Computed values

AlB2-type YSi₂(101̄0) grown on AlGaAs₂(112) [zincblende (110)], lattice match 4
functional: r2SCAN+rVV10
remark: this method failed a lab check: work of separation
work of separation: 0.902 J/m²

Sn2VF8 (space group C2/m)
functional: r2SCAN+U+rVV10
mean spins with what they induce (V): 1 μB

Mn₅(SO₄)(OH)₈ (space group P1̄)
functional: r2SCAN+U
mean electron effective mass: 0.48 electron masses

Co₂MnGe(111) contact on Ge₄As₂Te₇(0001)
functional: r2SCAN+rVV10 with HSE06 band edges
remark: this method failed a lab check: a barrier's change between two metals on one substrate
hole barrier: 0.22 eV

Hf6MoSb2 (space group P-62m)
functional: r2SCAN
mean Bader charge (Hf): 0.98 e
mean Bader charge (Mo): -2.21 e
mean Bader charge (Sb): -1.83 e

CsK₂ (space group P6₃/mmc)
functional: r2SCAN
elastic constant (C11): 4.6 GPa
elastic constant (C12): 1.9 GPa
elastic constant (C13): 1.7 GPa
elastic constant (C33): 4.7 GPa
elastic constant (C44): 1.1 GPa

Mn₂FeO₅ (space group Cmcm)
functional: r2SCAN+U
volume: 11.0 Å³ per atom

Cs2N2S (space group C2/c)
functional: r2SCAN+rVV10 shifted to the HSE06 gap
refractive index at long wavelengths: 2.11
electronic permittivity: 4.46
refractive index at 589 nm: 2.64
birefringence at long wavelengths: 0.027
birefringence at 589 nm: 0.098
onset of direct absorption at 1 per μm: 2.36 eV